{"compound": "SrAgGa6", "space_group": "#123", "method": "DFT-r2SCAN", "volume of the conventional unit cell (8 atoms) [Å³]": 162.2}
{"compound": "GaB4N3As2", "space_group": "#8", "method": "r²SCAN+D3(BJ)", "unit cell volume (Z = 2) [Å³]": 270.3}
{"compound": "double perovskite Pb2MgTeO6", "space_group": "#148", "method": "DFT-HSE06", "conventional cell volume (hexagonal axes, 30 atoms) [Å³]": 382.2}
{"compound": "Ba4PI2Br3", "space_group": "#8", "method": "DFT-r2SCAN", "conventional cell volume (Z = 2) [Å³]": 864.9}
{"compound": "HfZrGe2O8", "space_group": "#82", "method": "MACE-MPA-0+D3(BJ) (machine-learned potential)", "unit cell volume [Å³]": 253.1, "number of formula units Z": 2}
{"compound": "PO2F", "space_group": "#19", "method": "r²SCAN+rVV10", "volume of the conventional unit cell [Å³]": 194.2, "number of formula units Z": 4}
{"compound": "B1 NdTe", "method": "PET-OMat-S (machine-learned potential)", "unit-cell volume [Å³]": 257.5, "number of formula units Z": 4, "volume per atom [Å³]": 32.19}
{"compound": "GeC", "space_group": "#187", "method": "PET-OMat-S (machine-learned potential)", "volume of the conventional unit cell [Å³]": 22.89, "number of formula units Z": 1}
{"compound": "CaCr2O4", "space_group": "#62", "method": "DFT-r2SCAN", "unit cell volume (28 atoms) [Å³]": 285.6}
{"compound": "Ti4WMn5", "space_group": "#123", "method": "MACE-MPA-0 (machine-learned potential)", "cell volume [Å³]": 132.9, "number of atoms in the cell": 10, "volume per atom [Å³]": 13.29}
{"compound": "BaCoInO4", "space_group": "#33", "method": "r²SCAN+U", "cell volume (Z = 4) [Å³]": 465.9}
{"compound": "MgSnTe2", "space_group": "P4/nmm", "method": "SOGGA", "cell volume V (16 atoms) [Å³]": 451.4, "volume per atom [Å³]": 28.21}
{"compound": "Al2S2Se", "space_group": "I41md", "method": "DFT-PBEsol", "unit cell volume (20 atoms) [Å³]": 479.1, "volume per atom [Å³]": 23.96}
{"compound": "Ni3CuAl4", "space_group": "#166", "method": "EAM (force field)", "volume of the conventional unit cell (hexagonal axes) [Å³]": 322.7, "number of atoms in the cell": 24, "volume per atom [Å³]": 13.45}
{"compound": "CoNi2Ge6", "space_group": "#139", "method": "MS2", "conventional cell volume [Å³]": 266.5, "number of atoms in the cell": 18}
{"compound": "HgTe", "space_group": "#194", "method": "WC", "conventional cell volume [Å³]": 133.6, "number of formula units Z": 2}